Computed values

[r²SCAN+U] YPu2F11 (Ibam, orthorhombic): shortest Pu–F bond length = 2.17 Å, shortest Y–F bond length = 2.27 Å
[r2SCAN] Pb2Cd3SeTe4 (I4mm, tetragonal): ΔE_f = -0.44 eV/atom
[PET-OMAD-S (machine-learned potential)] HfTiB4 (P6/mmm, hexagonal): C44 = 227.8 GPa, ν (Hill average) = 0.118, polycrystalline longitudinal elastic wave velocity v_l = 8.043 km/s, polycrystalline shear wave velocity = 5.293 km/s, Debye characteristic temperature from elastic data = 827.5 K
[HSE06] Ca2NpPuP4 (P2/m): calculated electronic band gap = 0.00 eV
[r²SCAN+rVV10 with HSE06 band edges] P4/nmm SmSF(001) covered by P42/mnm IrO2(110) (remark: this method failed a lab check: a barrier's change between two metals on one substrate; 4f levels left out): Schottky barrier Φ_n = 0.865 eV, Schottky barrier Φ_p = 1.17 eV
[r2SCAN] a-Si0.6Ca0.29Mg0.11O0.59N0.67 (remark: a learned potential made the glass): dielectric constant κ (static) = 10.112
[r2SCAN] Hf3ZrPt4 (Pm, monoclinic) (remark: metallic, and in good metals electrons carry most of the heat): bulk/shear modulus ratio = 3.30, longitudinal elastic wave velocity (v_l) = 4.11 km/s, transverse elastic wave velocity v_t = 1.91 km/s, mean sound velocity v_m = 2.15 km/s, Debye temp. = 241 K, lower limit of lattice thermal conductivity = 0.62 W/(m·K)
[r²SCAN+rVV10] Fm-3m Al(100) on top of Pnma IrSi(011): work of separation = 2.70 J/m2, shortest interatomic distance across the interface = 2.40 Å, contact potential difference V_CPD = -0.605 eV
[r2SCAN] Na2GeO3 (sodium metagermanate) (Cmc21, orthorhombic), evaluated at temperature T = 600 K: frequency at which the normalised accumulated lattice thermal conductivity for 100 nm crystallites reaches 50% = 73 cm-1, frequency at which the normalised accumulated lattice thermal conductivity for 100 nm crystallites reaches 90% = 233 cm-1
[r²SCAN+U] NaCr(CO3)2 (R-3, rhombohedral): mean Bader effective charge Q_B of Na = 0.90 e, mean Bader effective charge Q_B of Cr = 1.97 e, mean Bader effective charge Q_B of C = 2.39 e, mean Bader effective charge Q_B of O = -1.28 e
[PBEsol] orthorhombic dicadmium stannate, (100) biaxial strain, ε = +2.4%: softest optical mode frequency at q = 0 (negative if unstable) = 65.59 cm-1
[r2SCAN] Y2AuAl6Si4(0001) (R-3m, rhombohedral), top layer Al, then Si: shift of the outer Al atoms toward the vacuum, relative to the slab midplane = -0.12 Å
[r2SCAN] diamond cubic elemental silicon (Fd-3m, cubic), Ga_Si-Se_Si pair (remark: at or just beyond a band edge in HSE06): (-/0) acceptor level above the valence band = 0.90 eV
[r2SCAN] LaPdPtGe2 (P4/nmm, tetragonal): N(E_F) including spin-orbit coupling = 0.49 per eV per atom
[r2SCAN] SrVO2(PO4) (P21/c, monoclinic): ω_max = 1168 cm-1, highest Γ-point LO phonon wavenumber = 1168 cm-1, phonon band centre = 452 cm-1, T_D derived from the average phonon frequency = 868 K, maximum phonon gap = 156 cm-1, vibrational zero-point energy = 84.1 meV/atom
[r²SCAN+rVV10 and r²SCAN] CdGaSbTe (R3m): vibrational frequency with the highest IR intensity = 211 cm-1, intensity of the strongest IR band = 202 km/mol, sum of infrared (IR) band intensities = 524 km/mol, maximum polar LO phonon wavenumber = 219 cm-1
[r²SCAN+U+rVV10] K3MnCl7 (P4/mbm, tetragonal): mean Bader basin volume V_Bader of K = 22.1 Å³, mean Bader basin volume V_Bader of Mn = 8.2 Å³, mean Bader basin volume V_Bader of Cl = 31.0 Å³
[HSE06] ZnTa2O6 (zinc tantalate) (C2/m, monoclinic) (remark: doubtful: it includes the strain energy of another functional's geometry): ΔE_f = -2.57 eV/atom
[r2SCAN] Co2Pd2Pt5 (P-1, triclinic): nearest-neighbour spacing d(Co–Co) = 2.64 Å, shortest Co–Pt bond length = 2.66 Å, nearest-neighbour spacing d(Pt–Pt) = 2.69 Å, nearest-neighbour spacing d(Pd–Pd) = 2.70 Å
[r2SCAN] Ba3In2 (C2/c, monoclinic): unscreened plasma energy of the conduction electrons = 1.53 eV, unscreened plasma energy (minimum over polarisation directions) = 1.35 eV, lowest bulk plasmon energy = 8.77 eV, negative of the ratio of the real to the imaginary part of the permittivity at 633 nm = 0.03, solar absorptance of an opaque sample = 50 %, visible light transmittance of a 10 nm film = 40 %
[r2SCAN] Cr2CoB2 (Immm, orthorhombic): real part of the dielectric constant at a wavelength of 633 nm = 0.14, imaginary part of the relative permittivity at 633 nm = 32
[HSE06] olivine LiNiAsO4: optical permittivity ε_opt = 3.28, optical index n = 1.81, birefringence δ = 0.038, reflectance in the transparent region below the gap = 0.083, optical polarizability = 7.62 Å³ per formula unit
[r2SCAN] Sc4NiAl3 (P4/mmm): mean Bader basin volume V_Bader of Sc = 12.1 Å³, mean Bader basin volume V_Bader of Ni = 22.1 Å³, mean Bader basin volume V_Bader of Al = 25.3 Å³
[r2SCAN] Na2BeH4 (Pnma): shortest Be–H bond length = 1.42 Å, shortest Na–H bond length = 2.29 Å
[r2SCAN] CaCdOS (P63mc, hexagonal), in the unit cell of CaCdOSe: softest optical mode frequency at q = 0 (negative if unstable) = 47.56 cm-1, average high-frequency dielectric constant = 4.539, long-wavelength index of refraction (isotropic average) = 2.130, optical birefringence (extraordinary minus ordinary) = -0.061
[r²SCAN with HSE06 band edges] AlAu on amorphous ZrO2 (remark: a learned potential made the glass; doubtful): Schottky barrier Φ_p = 4.02 eV
[r2SCAN] RhPtCuGa (F-43m): calculated electronic band gap = 0.00 eV
[r2SCAN] FePd5 (P-62m, hexagonal): volume-normalized absorption cross section of a small nanosphere in water (400–700 nm) = 14 μm²/μm³, volume-normalized absorption cross section of a small nanosphere in water (700–1350 nm) = 3.4 μm²/μm³
[r2SCAN] half-Heusler ZrNiSb: G-modulus = 61 GPa, modulus of elasticity in tension = 158 GPa
[HSE06] Cd3Zn2Se2Te3 (Cm, monoclinic), Au_Cd center (next to 4 Se), sublattice concentration 1/9: calculated largest energy gap near the Fermi level = 1.321 eV, calculated energy of the lowest unoccupied state relative to the highest occupied state = 0.000 eV
[r²SCAN+U] mullite-type YMn2O5: mean Bader effective charge Q_B of Y = 2.28 e, mean Bader effective charge Q_B of Mn = 1.91 e, mean Bader effective charge Q_B of O = -1.22 e
[r2SCAN] Sc3Cu8Ga (R3m, rhombohedral) (remark: metallic, and in good metals electrons carry most of the heat): bulk/shear modulus ratio = 2.61, longitudinal elastic wave velocity (v_l) = 5.14 km/s, transverse elastic wave velocity v_t = 2.59 km/s, mean sound velocity v_m = 2.91 km/s, Debye temp. = 357 K, lower limit of lattice thermal conductivity = 0.98 W/(m·K)